DFT results

Q: What does r²SCAN+rVV10 give for KTaSeF4 (Cmc21)?
A: The cell volume V (Z = 4) is 530.9 Å³.

Q: What does r²SCAN give for Ba3Ir2O9 (P-3m1, trigonal)?
A: The cell volume V is 205.0 Å³ and the number of formula units Z is 1.

Q: What does PET-OMat-S+D3(BJ) (machine-learned potential) give for MgB2Br8 (P-3m1, trigonal)?
A: The cell volume V is 331.4 Å³ and the number of formula units Z is 1.

Task: estimate the r²SCAN+D3(BJ) result for Ag5Mg (R32, rhombohedral).
Answer: cell volume V (hexagonal axes) 305.6 Å³ and number of formula units Z 3

Task: estimate the PBEsol result for HfTi5N6 (P4/mmm, tetragonal).
Answer: cell volume V (Z = 1) 116.7 Å³

Q: What does HISS give for ZrO2 (Pbcn, orthorhombic)?
A: The cell volume V is 147.5 Å³ and the number of atoms in the cell is 12.

Task: estimate the GAM result for BaHfPb2O6 (F-43m).
Answer: cell volume V (Z = 4) 618.9 Å³

Q: What does PBEsol give for CsIrS2 (R-3m, rhombohedral)?
A: The cell volume V (hexagonal axes, Z = 3) is 258.4 Å³ and the volume per atom is 21.53 Å³.

Q: What does r²SCAN give for KScSe2 (R-3m)?
A: The cell volume V (hexagonal axes, Z = 3) is 313.2 Å³.

Q: What does MACE-MPA-0 (machine-learned potential) give for La2CdGeO6 (P4/mmm)?
A: The cell volume V (Z = 1) is 134.1 Å³.

Q: What does r²SCAN+U give for BiFe4SbO9 (Pmc21, orthorhombic)?
A: The cell volume V is 406.2 Å³ and the number of atoms in the cell is 30.

Task: estimate the PET-OMat-S (machine-learned potential) result for HfZrO4 (Cmmm, orthorhombic).
Answer: cell volume V (12 atoms) 154.7 Å³ and volume per atom 12.89 Å³

Task: estimate the r²SCAN result for BaO4IBr (Aea2, orthorhombic).
Answer: cell volume V 572.9 Å³ and number of atoms in the cell 28

Task: estimate the r²SCAN result for LiOsGa2 (Fm-3m, cubic).
Answer: cell volume V (Z = 4) 219.0 Å³

Q: What does r²SCAN give for HfCuGe (P-6m2, hexagonal)?
A: The cell volume V is 47.51 Å³, the number of formula units Z is 1 and the volume per atom is 15.84 Å³.

Task: estimate the PET-OMat-S (machine-learned potential) result for CaLi4As2 (C2/m).
Answer: cell volume V (Z = 2) 253.5 Å³